At the HSE06 level, a neutral Ni-on-P antisite (5-fold site) in Ca2Ni3P4 (space group P-4m2) (36-atom cell, from the pure elements) (remark: doubtful: it includes the strain energy of another functional's geometry) shows an E_f of 2.35 eV.
At the PBEsol level, a neutral vacancy on the Y sublattice in Y2Sc2In3N7 (space group C2/m, #12) (42-atom cell, μ_i = μ_i(pure element)) shows an E_f of 8.37 eV.
At the BLYP level, a neutral Si vacancy (4-fold site) in Ca2Pt4SnSi3 (space group P-4m2) (30-atom cell, from the pure elements) (remark: doubtful: it includes the strain energy of another functional's geometry) shows an E_f of -0.60 eV.
According to r²SCAN+rVV10, a neutral vacancy on the Te sublattice in BiCuTe2 (space group P3m1, #156) (tellurium chemical potential at its upper limit) has an E_f of 1.91 eV.
At the HSE06 level, a neutral Au vacancy (14-fold site) in SrAu10Zn2 (space group P-1) (26-atom cell, from the pure elements) (remark: doubtful: it includes the strain energy of another functional's geometry) shows an E_f of 0.47 eV.
At the PBEsol level, a neutral vacancy on the O sublattice (next to 1 Hf, 1 Nb and 1 Ti) in HfNbTi2O8 (space group C222, #21) (36-atom cell, μ_i = μ_i(pure element)) (remark: doubtful) shows an E_f of 5.71 eV.
At the r²SCAN level, a neutral vacancy on the O sublattice in bismuth tungsten oxide (space group Aea2, #41) (8b site (0.23, 0.25, 0.71), under O-rich conditions) shows an E_f of 3.85 eV.
According to r²SCAN, a neutral vacancy on the Cu sublattice in CuAu2F8 (space group P21/c, #14) (copper chemical potential at its upper limit) has an E_f of 5.07 eV.